formula; functional; electronic work function φ [eV]; E_ord [meV]; film force per unit width [N/m]; work of separation [J m⁻²]
Au(100)/MgO/MgO/NiO stack under 0.5% compressive strain; PBE; 4.59; 126; -0.180; 0.476